DFT results

When half-Heusler VRuSb (F-43m) is calculated with r2SCAN + SOC (remark: The undoped crystal's own electrons and holes change the coefficient by 10 μV/K or more up to 10¹⁹ per cm³ at 600 K and up to 10²⁰ at 900 K, and the second set's often at heavier doping and lower temperature too. Those values, of which some even have their sign reversed, hang on the gap, and on giving electrons and holes the same relaxation time. HSE06 gives these bands a gap of 1.05 eV), the intrinsic S at 300 K is -142 μV K⁻¹, the intrinsic S at 600 K is -54 μV K⁻¹ and the intrinsic S at 900 K is -28 μV K⁻¹. We ran HSE06 + SOC on tetragonal SnZnCuAgTe<sub>4</sub> (I-4) and found that its intrinsic S at 300 K is -252 μV K⁻¹, its intrinsic S at 600 K is -122 μV K⁻¹ and its intrinsic S at 900 K is -77 μV K⁻¹. We ran HSE06 + SOC on trigonal ZnAgLaAs<sub>2</sub> (P3m1) and found that its intrinsic S at 600 K is 71 μV K⁻¹ and its intrinsic S at 900 K is 44 μV K⁻¹. We ran r2SCAN + SOC on stannite Cu2HgSnSe4 (I-42m) (remark: The undoped crystal's own electrons and holes change the coefficient by 10 μV/K or more up to 10¹⁹ per cm³ at 300 K, up to 10²⁰ at 600 K and up to 10²⁰ at 900 K, and the second set's often at heavier doping and lower temperature too. Those values, of which some even have their sign reversed, hang on the gap, and on giving electrons and holes the same relaxation time. r2SCAN can close a real gap) and found that its intrinsic S at 300 K is -60 μV K⁻¹, its intrinsic S at 600 K is -75 μV K⁻¹ and its intrinsic S at 900 K is -73 μV K⁻¹. When TlAgS (Pnma) is calculated with HSE06 + SOC, the intrinsic S at 600 K is -220 μV K⁻¹ and the intrinsic S at 900 K is -144 μV K⁻¹. We ran r2SCAN + SOC on tetragonal GaCd<sub>2</sub>AgSe<sub>4</sub> (I-42m) (remark: The undoped crystal's own electrons and holes change the coefficient by 10 μV/K or more up to 10¹⁸ per cm³ at 900 K, and the second set's often at heavier doping and lower temperature too. Those values hang on the gap, and on giving electrons and holes the same relaxation time. r2SCAN usually makes a gap too narrow. HSE06 gives these bands a gap of 1.39 eV) and found that its Seebeck tensor component S<sub>aa</sub> at 600 K without doping is -582 μV K⁻¹, its Seebeck tensor component S<sub>aa</sub> at 900 K without doping is -398 μV K⁻¹, its Seebeck tensor component S<sub>cc</sub> at 600 K without doping is -555 μV K⁻¹ and its Seebeck tensor component S<sub>cc</sub> at 900 K without doping is -390 μV K⁻¹. When monoclinic SeS (selenium monosulfide) (C2) is calculated with r2SCAN + SOC, the Seebeck coefficient along the maximum-conductivity direction at zero doping and T = 900 K is -641 μV K⁻¹, the undoped Seebeck coefficient along the second-best conducting direction at 900 K is 291 μV K⁻¹ and the intrinsic Seebeck coefficient along the least conductive principal axis at 900 K is -487 μV K⁻¹. We ran HSE06 + SOC on trigonal Bi<sub>2</sub>Mg<sub>2</sub>Ca (P-3m1) and found that its intrinsic S at 300 K is 16 μV K⁻¹, its intrinsic S at 600 K is -75 μV K⁻¹ and its intrinsic S at 900 K is -80 μV K⁻¹. We ran r2SCAN + SOC on orthorhombic IrGeP (Pmn2<sub>1</sub>) (remark: The undoped crystal's own electrons and holes change the coefficient by 10 μV/K or more up to 10¹⁸ per cm³ at 300 K, up to 10¹⁹ at 600 K and up to 10²⁰ at 900 K, and the second set's often at heavier doping and lower temperature too. Those values hang on the gap, and on giving electrons and holes the same relaxation time. r2SCAN usually makes a gap too narrow. HSE06 gives these bands a gap of 0.45 eV) and found that its intrinsic S at 300 K is 135 μV K⁻¹, its intrinsic S at 600 K is 105 μV K⁻¹ and its intrinsic S at 900 K is 93 μV K⁻¹. When HfNi3 (R-3m) is calculated with HSE06 + SOC, the Seebeck tensor component S<sub>aa</sub> at 300 K without doping is 2 μV K⁻¹, the Seebeck tensor component S<sub>aa</sub> at 600 K without doping is 9 μV K⁻¹, the Seebeck tensor component S<sub>aa</sub> at 900 K without doping is 20 μV K⁻¹, the Seebeck tensor component S<sub>cc</sub> at 300 K without doping is -23 μV K⁻¹, the Seebeck tensor component S<sub>cc</sub> at 600 K without doping is -27 μV K⁻¹ and the Seebeck tensor component S<sub>cc</sub> at 900 K without doping is -17 μV K⁻¹. We ran HSE06 + SOC on tetragonal BeCd<sub>3</sub>Te<sub>4</sub> (I-42m) and found that its intrinsic S at 900 K is -604 μV K⁻¹. We ran r2SCAN + SOC on cubic Cu<sub>2</sub>O (copper(I) oxide) (Fd-3m) (remark: The undoped crystal's own electrons and holes change the coefficient by 10 μV/K or more up to 10¹⁸ per cm³ at 900 K, and the second set's often at heavier doping and lower temperature too. Those values hang on the gap, and on giving electrons and holes the same relaxation time. r2SCAN usually makes a gap too narrow. HSE06 gives these bands a gap of 2.55 eV) and found that its intrinsic S at 600 K is -272 μV K⁻¹ and its intrinsic S at 900 K is -198 μV K⁻¹. When rhombohedral Mg<sub>3</sub>LaSb<sub>3</sub> (R-3) is calculated with r2SCAN + SOC (remark: The undoped crystal's own electrons and holes change the coefficient by 10 μV/K or more up to 10¹⁸ per cm³ at 900 K, and the second set's often at heavier doping and lower temperature too. Those values hang on the gap, and on giving electrons and holes the same relaxation time. r2SCAN usually makes a gap too narrow. HSE06 gives these bands a gap of 0.97 eV), the intrinsic S at 600 K is 93 μV K⁻¹ and the intrinsic S at 900 K is 56 μV K⁻¹. When tetragonal Ir<sub>5</sub>Mg<sub>2</sub>SiB<sub>2</sub> (P4/mbm) is calculated with HSE06 + SOC, the Seebeck tensor component S<sub>aa</sub> at 300 K without doping is 1 μV K⁻¹, the Seebeck tensor component S<sub>aa</sub> at 600 K without doping is 3 μV K⁻¹, the Seebeck tensor component S<sub>cc</sub> at 300 K without doping is 6 μV K⁻¹, the Seebeck tensor component S<sub>cc</sub> at 600 K without doping is 11 μV K⁻¹ and the Seebeck tensor component S<sub>cc</sub> at 900 K without doping is 15 μV K⁻¹. We ran r2SCAN + SOC on monoclinic AlLaTe<sub>2</sub> (Pm) (remark: The undoped crystal's own electrons and holes change the coefficient by 10 μV/K or more up to 10¹⁸ per cm³ at 600 K and up to 10¹⁹ at 900 K, and the second set's often at heavier doping and lower temperature too. Those values hang on the gap, and on giving electrons and holes the same relaxation time. r2SCAN usually makes a gap too narrow. HSE06 gives these bands a gap of 0.56 eV) and found that its intrinsic Seebeck coefficient along the least conductive principal axis at 300 K is 159 μV K⁻¹, its intrinsic Seebeck coefficient along the least conductive principal axis at 600 K is 24 μV K⁻¹ and its intrinsic Seebeck coefficient along the least conductive principal axis at 900 K is -1 μV K⁻¹. We ran HSE06 + SOC on orthorhombic HfScAgS<sub>4</sub> (Imma) and found that its Seebeck tensor component S<sub>aa</sub> at 900 K without doping is -186 μV K⁻¹, its Seebeck coefficient S<sub>b</sub> of the undoped material at 900 K is -324 μV K⁻¹ and its Seebeck tensor component S<sub>cc</sub> at 900 K without doping is 180 μV K⁻¹. We ran r2SCAN + SOC on orthorhombic PbPdO<sub>2</sub> (lead palladium oxide) (Imma) (remark: The undoped crystal's own electrons and holes change the coefficient by 10 μV/K or more up to 10¹⁹ per cm³ at 300 K, up to 10²⁰ at 600 K and up to 10²⁰ at 900 K, and the second set's often at heavier doping and lower temperature too. Those values hang on the overlap, and on giving electrons and holes the same relaxation time. r2SCAN can close a real gap. HSE06 gives these bands a gap of 0.94 eV) and found that its Seebeck tensor component S<sub>aa</sub> at 300 K without doping is 37 μV K⁻¹, its Seebeck tensor component S<sub>aa</sub> at 600 K without doping is 28 μV K⁻¹, its Seebeck tensor component S<sub>aa</sub> at 900 K without doping is 11 μV K⁻¹, its Seebeck coefficient S<sub>b</sub> of the undoped material at 300 K is 39 μV K⁻¹, its Seebeck coefficient S<sub>b</sub> of the undoped material at 600 K is 16 μV K⁻¹ and its Seebeck coefficient S<sub>b</sub> of the undoped material at 900 K is 3 μV K⁻¹. We ran HSE06 + SOC on tetragonal GaCd<sub>2</sub>AgTe<sub>4</sub> (I-42m) and found that its Seebeck tensor component S<sub>aa</sub> at 600 K without doping is -676 μV K⁻¹, its Seebeck tensor component S<sub>aa</sub> at 900 K without doping is -430 μV K⁻¹, its Seebeck tensor component S<sub>cc</sub> at 600 K without doping is -653 μV K⁻¹ and its Seebeck tensor component S<sub>cc</sub> at 900 K without doping is -419 μV K⁻¹. When InAlSb2 (R3m) is calculated with r2SCAN + SOC (remark: The undoped crystal's own electrons and holes change the coefficient by 10 μV/K or more up to 10¹⁸ per cm³ at 900 K, and the second set's often at heavier doping and lower temperature too. Those values hang on the gap, and on giving electrons and holes the same relaxation time. r2SCAN usually makes a gap too narrow. HSE06 gives these bands a gap of 0.91 eV), the Seebeck tensor component S<sub>aa</sub> at 600 K without doping is -152 μV K⁻¹, the Seebeck tensor component S<sub>aa</sub> at 900 K without doping is -148 μV K⁻¹, the Seebeck tensor component S<sub>cc</sub> at 600 K without doping is -531 μV K⁻¹ and the Seebeck tensor component S<sub>cc</sub> at 900 K without doping is -344 μV K⁻¹. We ran HSE06 + SOC on rhombohedral Mo<sub>2</sub>V<sub>2</sub>O<sub>11</sub> (R-3m) and found that its Seebeck tensor component S<sub>aa</sub> at 900 K without doping is -629 μV K⁻¹ and its Seebeck tensor component S<sub>cc</sub> at 900 K without doping is -551 μV K⁻¹. When Cs2Pt (P63/mmc) is calculated with r2SCAN + SOC (remark: The undoped crystal's own electrons and holes change the coefficient by 10 μV/K or more up to 10¹⁸ per cm³ at 900 K, and the second set's often at heavier doping and lower temperature too. Those values hang on the gap, and on giving electrons and holes the same relaxation time. HSE06 gives these bands a gap of 2.17 eV; The holes are so heavy that they may hop rather than move in bands, which the calculation assumes), the intrinsic S at 900 K is -898 μV K⁻¹. When rhombohedral ordered Mg<sub>0.5</sub>Hg<sub>0.5</sub>S (R3m) is calculated with HSE06 + SOC, the Seebeck tensor component S<sub>aa</sub> at 900 K without doping is -520 μV K⁻¹ and the Seebeck tensor component S<sub>cc</sub> at 900 K without doping is -930 μV K⁻¹. We ran r2SCAN + SOC on tungsten aluminum boride MAB phase (remark: The undoped crystal's own electrons and holes change the coefficient by 10 μV/K or more up to 10²¹ per cm³ at 300 K, up to 10²¹ at 600 K and up to 10²¹ at 900 K, and the second set's often at heavier doping and lower temperature too. Those values, of which some even have their sign reversed, hang on the overlap, and on giving electrons and holes the same relaxation time. r2SCAN can close a real gap. HSE06 gives these bands no gap) and found that its intrinsic S at 300 K is -15 μV K⁻¹, its intrinsic S at 600 K is -22 μV K⁻¹ and its intrinsic S at 900 K is -20 μV K⁻¹. When orthorhombic Ga<sub>2</sub>Ca<sub>5</sub>As<sub>6</sub> (Pbam) is calculated with r2SCAN + SOC (remark: The undoped crystal's own electrons and holes change the coefficient by 10 μV/K or more up to 10¹⁹ per cm³ at 600 K and up to 10²⁰ at 900 K, and the second set's often at heavier doping and lower temperature too. Those values, of which some even have their sign reversed, hang on the gap, and on giving electrons and holes the same relaxation time. r2SCAN usually makes a gap too narrow. HSE06 gives these bands a gap of 0.69 eV), the Seebeck tensor component S<sub>cc</sub> at 600 K without doping is 49 μV K⁻¹ and the Seebeck tensor component S<sub>cc</sub> at 900 K without doping is 49 μV K⁻¹. When α-titanium nitride iodide (Pmmn) is calculated with r2SCAN + SOC (remark: The undoped crystal's own electrons and holes change the coefficient by 10 μV/K or more up to 10¹⁹ per cm³ at 300 K, up to 10²⁰ at 600 K and up to 10²⁰ at 900 K, and the second set's often at heavier doping and lower temperature too. Those values, of which some even have their sign reversed, hang on the gap, and on giving electrons and holes the same relaxation time. r2SCAN usually makes a gap too narrow. HSE06 gives these bands a gap of 0.47 eV), the intrinsic S at 300 K is -32 μV K⁻¹, the intrinsic S at 600 K is -9 μV K⁻¹ and the intrinsic S at 900 K is 24 μV K⁻¹. When Sr2GaGeN (P21/m) is calculated with HSE06 + SOC, the Seebeck coefficient along the maximum-conductivity direction at zero doping and T = 300 K is 629 μV K⁻¹, the Seebeck coefficient along the maximum-conductivity direction at zero doping and T = 600 K is 356 μV K⁻¹, the Seebeck coefficient along the maximum-conductivity direction at zero doping and T = 900 K is 265 μV K⁻¹, the undoped Seebeck coefficient along the second-best conducting direction at 300 K is -517 μV K⁻¹, the undoped Seebeck coefficient along the second-best conducting direction at 600 K is -320 μV K⁻¹ and the undoped Seebeck coefficient along the second-best conducting direction at 900 K is -249 μV K⁻¹. When tetragonal CdHg<sub>4</sub>TeSe<sub>4</sub> (I-4m2) is calculated with r2SCAN + SOC (remark: The undoped crystal's own electrons and holes change the coefficient by 10 μV/K or more up to 10¹⁹ per cm³ at 300 K, up to 10²⁰ at 600 K and up to 10²⁰ at 900 K, and the second set's often at heavier doping and lower temperature too. Those values, of which some even have their sign reversed, hang on the gap, and on giving electrons and holes the same relaxation time. r2SCAN can close a real gap), the Seebeck tensor component S<sub>aa</sub> at 300 K without doping is -65 μV K⁻¹, the Seebeck tensor component S<sub>aa</sub> at 600 K without doping is -49 μV K⁻¹, the Seebeck tensor component S<sub>aa</sub> at 900 K without doping is -40 μV K⁻¹, the Seebeck tensor component S<sub>cc</sub> at 300 K without doping is -83 μV K⁻¹, the Seebeck tensor component S<sub>cc</sub> at 600 K without doping is -118 μV K⁻¹ and the Seebeck tensor component S<sub>cc</sub> at 900 K without doping is -124 μV K⁻¹. We ran r2SCAN + SOC on monoclinic RhSiTe (P2<sub>1</sub>/c) (remark: The undoped crystal's own electrons and holes change the coefficient by 10 μV/K or more up to 10¹⁸ per cm³ at 600 K and up to 10¹⁹ at 900 K, and the second set's often at heavier doping and lower temperature too. Those values hang on the gap, and on giving electrons and holes the same relaxation time. r2SCAN usually makes a gap too narrow. HSE06 gives these bands a gap of 0.95 eV) and found that its Seebeck coefficient along the maximum-conductivity direction at zero doping and T = 600 K is 254 μV K⁻¹, its Seebeck coefficient along the maximum-conductivity direction at zero doping and T = 900 K is 196 μV K⁻¹, its undoped Seebeck coefficient along the second-best conducting direction at 300 K is 384 μV K⁻¹, its undoped Seebeck coefficient along the second-best conducting direction at 600 K is 163 μV K⁻¹ and its undoped Seebeck coefficient along the second-best conducting direction at 900 K is 105 μV K⁻¹. We ran r2SCAN + SOC on orthorhombic RuTaP (Pnma) (remark: The undoped crystal's own electrons and holes change the coefficient by 10 μV/K or more up to 10²¹ per cm³ at 300 K, up to 10²¹ at 600 K and up to 10²¹ at 900 K, and the second set's often at heavier doping and lower temperature too. Those values, of which some even have their sign reversed, hang on the overlap, and on giving electrons and holes the same relaxation time. r2SCAN can close a real gap. HSE06 gives these bands no gap) and found that its Seebeck tensor component S<sub>cc</sub> at 300 K without doping is 19 μV K⁻¹, its Seebeck tensor component S<sub>cc</sub> at 600 K without doping is 25 μV K⁻¹ and its Seebeck tensor component S<sub>cc</sub> at 900 K without doping is 26 μV K⁻¹. We ran HSE06 + SOC on hexagonal Rb3Sb (P63/mmc) and found that its intrinsic S at 600 K is -408 μV K⁻¹ and its intrinsic S at 900 K is -276 μV K⁻¹. We ran HSE06 + SOC on AgHgSbSe2 (P21/m) and found that its intrinsic S at 600 K is -82 μV K⁻¹ and its intrinsic S at 900 K is -77 μV K⁻¹. We ran r2SCAN + SOC on orthorhombic CdCu<sub>2</sub>GeTe<sub>2</sub>S<sub>2</sub> (Fmm2) (remark: The undoped crystal's own electrons and holes change the coefficient by 10 μV/K or more up to 10¹⁸ per cm³ at 300 K, up to 10¹⁹ at 600 K and up to 10²⁰ at 900 K, and the second set's often at heavier doping and lower temperature too. Those values, of which some even have their sign reversed, hang on the gap, and on giving electrons and holes the same relaxation time. r2SCAN usually makes a gap too narrow. HSE06 gives these bands a gap of 0.72 eV) and found that its intrinsic S at 300 K is -174 μV K⁻¹, its intrinsic S at 600 K is -96 μV K⁻¹ and its intrinsic S at 900 K is -68 μV K⁻¹.